First-principles data

Crystal, Symmetry, Functional, Result
Cd4ZnO5, "R3m, no. 160", HSE, "unit cell volume (hexagonal axes, 30 atoms) 462.3 Å³; volume per atom 15.41 Å³"
RbNbMoO6, R3m, GGA-PBE, "unit cell volume (hexagonal axes, Z = 3) 392.9 Å³"
In2Ag12AlGa, "I4/mmm, no. 139", r²SCAN, volume of the conventional unit cell 563.8 Å³; number of formula units Z 2
MoBr4Cl, "P-1, no. 2", r2SCAN+U+rVV10, unit cell volume 341.0 Å³; number of atoms in the cell 12
Ti2CoAl3, "R-3m, no. 166", r²SCAN, "volume of the conventional unit cell (hexagonal axes, 18 atoms) 262.4 Å³; volume per atom 14.58 Å³"
La2Rh3Si5, "Ibam, no. 72", r2SCAN+rVV10, unit cell volume 694.4 Å³; number of atoms in the cell 40
PdS, "P4_2/mmc, no. 131", r²SCAN, conventional cell volume (Z = 2) 75.35 Å³
GaAl2PAs2, Imm2, PET-OMAD-S (machine-learned potential), unit cell volume (Z = 2) 263.5 Å³; volume per atom 21.96 Å³
Mn2Pd4InSb, R-3m, r²SCAN, unit cell volume (hexagonal axes) 393.4 Å³; number of formula units Z 3
CoPd2NiSi4, "Pm, no. 6", r²SCAN, cell volume V (8 atoms) 106.2 Å³
Ag2GaAlSe4, "I-42m, no. 121", r2SCAN+D4+SOC, conventional cell volume 390.0 Å³; number of formula units Z 2
HfTiNbN3, "I4mm, no. 107", GGA-PBEsol, cell volume V (Z = 2) 126.3 Å³